amorphous O0.6364Zr0.1818Al0.1818, nitrogen substituting for oxygen, mean over sites by r2SCAN meta-GGA (remark: the same calculation in HSE06 failed its lab check; a learned potential made the glass) → donor level (+1/0) above E_v 1.44 eV, acceptor level (0/-1) above E_v 1.13 eV, transition level (+1/-1) above E_v 1.29 eV